Simulation summary

DFT (r2SCAN) run on tetragonal LaNiRuAs2 (P4/nmm, tetragonal) finished: principal component of the electric field gradient at the lanthanum site = -4.86 ×10²¹ V/m², η_Q(La) = 0.00, La quadrupolar coupling constant C_Q (absolute value) = 24.2 MHz, highest pure quadrupole resonance frequency of lanthanum = 5.19 MHz, principal component of the electric field gradient at the nickel site = -0.88 ×10²¹ V/m², η_Q(Ni) = 0.00
r2SCAN with HSE06 band edges run on rhombohedral AlF3, point defect Ta_i finished: free-to-bound emission linewidth at room temperature (electron capture in charge state +3) = 1.07 eV
DFT (r2SCAN) run on Hf2PtAu6 (C2/m) finished: absorptive part of the interband relative permittivity at 3 eV = 15, absorptive part of the interband relative permittivity at 5 eV = 9.0
r2SCAN+U shifted to the HSE06 gap run on triclinic BiMnVO5 (P-1, triclinic) finished: RI at 589 nm (17° from the c axis) = 2.31, index of refraction at 33° to the a-axis for a wavelength of 589 nm = 2.49, refractive index at 589 nm in a direction 27° from the b axis = 2.68
DFT (r2SCAN) run on tetragonal Ni5AuAl4 (P4/mmm, tetragonal) finished: nickel 3d density of states at the Fermi energy per eV per nickel atom = 0.53, gold 5d density of states at the Fermi energy per eV per gold atom = 0.11, aluminum 3p density of states at the Fermi energy per eV per aluminum atom = 0.26
DFT (r2SCAN) run on rhombohedral Ag6BiPO8 (R3, rhombohedral) finished: mass density = 7.153 g/cm3, average nearest-neighbor distance = 1.975 Å, unit cell dimension a = 8.778 Å, cell parameter along the c axis = 10.60 Å, average of the 4 shortest interatomic distances from the P site = 1.556 Å
HSE06+D3 run on Na3As-type K3Sb finished: theoretical band-gap energy = 1.1 eV; vs measured: band gap 1.1 eV (α)
r2SCAN+rVV10 run on SiO0.24N1.173 glass (remark: a learned potential made the glass; this method failed its lab check; its conductivities tend to be low) finished: Allen-Feldman thermal conductivity at room temperature = 1.34 W m-1 K-1, D_th at room temperature = 0.661 mm²/s
DFT (r2SCAN) run on orthorhombic CdAmTiSbO7 (Imma, orthorhombic) finished: number of 4d electrons per cadmium atom in filled states = 9.9, centre of gravity of the occupied Cd 4d states with respect to the top of the valence band = -8.59 eV, number of 6d electrons per americium atom in filled states = 1.1, centre of gravity of the occupied Am 6d states with respect to the top of the valence band = -5.09 eV, number of 5f electrons per americium atom in filled states = 6.3, centre of gravity of the occupied Am 5f states with respect to the top of the valence band = -0.91 eV
r2SCAN+rVV10 run on triclinic NaI·2H2O (P-1, triclinic) finished: Bader volume averaged over Na sites = 8.9 Å^3, Bader volume averaged over O sites = 20.1 Å^3, Bader volume averaged over H sites = 2.7 Å^3, Bader volume averaged over I sites = 55.0 Å^3
DFT (r2SCAN) run on (0 0 1)-oriented tetragonal Na18Ca2Mg20RhBi19 surface (P4, tetragonal) (remark: on the Na side of (001), next to Rh) finished: CH4 dissociation barrier starting from the gas-phase molecule at the r2SCAN level = 0.56 eV, dissociation barrier of adsorbed CH4 (r2SCAN) = 0.66 eV, r2SCAN transition-state energy for CH4 dissociation = 0.56 eV
PET-OMat-S+D3(BJ) (machine-learned potential) run on rhombohedral C5N4 (R3c, rhombohedral) finished: average volume per atom = 15 Å³ per atom
DFT (r2SCAN) run on hexagonal LaYb2N3 (P6_3/mmc, hexagonal) finished: mass density = 9.75 g/cm3, energy relative to competing phases = 186 meV/atom, atomisation energy per atom = 5.09 eV per atom, electronic DOS g(E_F) = 0.67 per eV per atom
DFT (r2SCAN) run on tetragonal Ni7As2Te (I4/mmm, tetragonal) finished: g(E_F) = 0.65 per eV per atom
HSE06+SOC run on ZnS0.4375Se0.5625/GaP0.9375Sb0.0625 heterojunction, coherently strained to (110)-oriented GaP0.9375Sb0.0625 (remark: this method failed a lab check: barrier for electrons) finished: conduction band offset E_c(GaP0.9375Sb0.0625) − E_c(ZnS0.4375Se0.5625) = 0.104 eV
DFT (r2SCAN) run on trigonal Ca6N3HI2 (P-3m1, trigonal) finished: electron effective mass = 1.30 m_e